Task: estimate the DFT-r2SCAN result for rhombohedral Na4Sn2Si3O12 [R-3c].
Answer: mean on site force constant (Na) 44 N/m, mean on site force constant (Sn) 475 N/m, mean on site force constant (Si) 744 N/m and mean on site force constant (O) 302 N/m

Q: What does r2SCAN+U give for K2LiMnO4 [C2/m]?
A: The mean on site force constant (K) is 43 N/m, the mean on site force constant (Li) is 73 N/m, the mean on site force constant (Mn) is 690 N/m and the mean on site force constant (O) is 213 N/m.

Q: What does DFT-r2SCAN give for Zn2Ge2As3P [C2]?
A: The mean on site force constant (Zn) is 110 N/m, the mean on site force constant (Ge) is 193 N/m, the mean on site force constant (As) is 175 N/m and the mean on site force constant (P) is 184 N/m.

Q: What does DFT-r2SCAN give for tetragonal Ba5Er8Zn4O21 [I4/m]?
A: The mean on site force constant (Ba) is 107 N/m, the mean on site force constant (Er) is 252 N/m, the mean on site force constant (Zn) is 177 N/m and the mean on site force constant (O) is 149 N/m.